Calculated properties

## rhombohedral Sr4AgAu2Bi (space group R-3m)
PBEsol results
unit-cell volume (hexagonal axes): 702.7 Å³
number of atoms in the cell: 24

## monoclinic Ba2LaNbO6 (space group C2/m)
MACE-MPA-0 (machine-learned potential) results
unit cell volume (Z = 2): 333.5 Å³

## tetragonal Ni5AgP (space group P4/mmm)
PET-OMat-S (machine-learned potential) results
cell volume V: 85.15 Å³
number of formula units Z: 1

## orthorhombic V2FePt3 (space group Cmmm)
r2SCAN results
remark: not the ground state
unit-cell volume (Z = 2): 167.7 Å³
volume per atom: 13.98 Å³

## monoclinic MnNiP4 (space group P2/m)
HSE06 results
unit cell volume: 76.66 Å³
number of formula units Z: 1

## trigonal La3ScO6 (space group P3m1)
PBEsol results
unit cell volume: 147.3 Å³
number of atoms in the cell: 10

## cubic Be6CdHgSe8 (space group F-43m)
LDA results
conventional cell volume: 1218 Å³
number of formula units Z: 4

## trigonal K2Mg2Si2O7 (space group P-31m)
MACE-MPA-0 (machine-learned potential) results
unit-cell volume: 153.7 Å³
number of formula units Z: 1
volume per atom: 11.82 Å³